Computed values

r²SCAN predicts that tetragonal CdPdTi in P4/nmm, no. 129 has a DOS(E_F) of 0.62 per eV per atom.
r²SCAN gives orthorhombic Ru₅MoTi₆ in Immm, no. 71 a spectral reflectance R(λ) at 450 nm of 60 %, a spectral reflectance R(λ) at 550 nm of 64 %, a spectral reflectance R(λ) at 633 nm of 61 % and a spectral reflectance R(λ) at 650 nm of 60 %.
r2SCAN+rVV10 gives SrHBr3 in Pna21 a hole effective mass along [010] of 3.3 mₑ, a hole mass along the a-axis of 3.9 mₑ and a hole effective mass along c of 4.0 mₑ.
r2SCAN+D3(BJ)-ATM predicts that the (110) surface of Ti8C3N2 in C2/m (10.2 Å film) has an electronic density of states near the Fermi level (within about 0.2 eV) of 0.761 states/eV per atom.
r²SCAN predicts that rhombohedral ZrNF in R3̄m, no. 166 has a computed bandgap of 2.4 eV.
r²SCAN predicts that Cu 2p core-level photoemission in tetragonal Al₃CuP₂Se₂ in P4̄m2, no. 115 (reference: copper, in space group 225) has a core-level binding energy referenced to the VBM of 932.23 eV, a core-level shift (CLS) of -0.47 eV, a ΔBE (initial-state contribution) of -1.70 eV and a final-state relaxation component of ΔBE of 1.23 eV.
PET-OMat-S (machine-learned potential) gives tetragonal SnPt₆Nb in P4/mmm, no. 123 a Voigt–Reuss–Hill shear modulus of 62.23 GPa, a Young's modulus (Voigt–Reuss–Hill average) of 169.6 GPa, a c11 of 288.0 GPa, a c12 of 170.0 GPa, a c13 of 165.5 GPa and a c33 of 274.0 GPa.
r²SCAN gives YMgB4 in P6/mmm (1 + 1 superlattice) an electronic density of states near the Fermi level (within about 0.4 eV) of 0.262 states/eV per atom, a direction-averaged ω_p of 4.129 eV, an unscreened plasma energy in the basal plane of 4.510 eV, an intraband plasma frequency ω_p (E ∥ c) of 3.235 eV, a ρ_0λ averaged over transport directions of 16.68 10⁻¹⁶ Ω m² and a ρ_0λ within the basal plane of 14.20 10⁻¹⁶ Ω m².
r²SCAN predicts that hexagonal ZnS in P6₃mc, no. 186 has a piezoelectric stress coefficient e_33 maximized over crystal orientation of 0.16 C/m², a piezoelectric coefficient d_33 maximized over crystal orientation of 1.6 pC/N, a max. shear d coefficient of 2.5 pC/N, a hydrostatic piezoelectric strain coefficient (magnitude) of 0.0 pC/N, a maximum longitudinal piezoelectric voltage coefficient of 20.6 mV m/N and a highest thickness coupling coefficient k_t² of 0.2 %.
GGA-PBEsol gives tetragonal Ni₉Mn₇ in I4/mmm, no. 139 a mean spin polarisation of the phonon-limited current of 4 %, a maximum current spin polarization in any direction (electron–phonon scattering only) of 16 %, an abs(mean current spin polarization), e–ph scattering only of 4 % and a ρ_ph(300 K) along the most conductive axis of 17.67 micro-ohm cm.
r2SCAN+U shifted to the HSE06 gap gives rhombohedral K₂NiC₂O₆ in R3̄m, no. 166 a photon energy hν at the 1 per micron onset of direct absorption of 5.18 eV, a computed absorption threshold measured from the band-gap energy of 0.57 eV, a photon energy hν at the 10 per micron onset of direct absorption of 6.06 eV, a direct optical absorption coefficient α at λ = 589 nm of 0.00 per μm and an ideal solar cell efficiency η (thickness L = 0.5 μm, direct absorption) of 0.0 %.
HSE gives orthorhombic V₅O₉B in Cmc2₁, no. 36 a computed bandgap of 2.6 eV.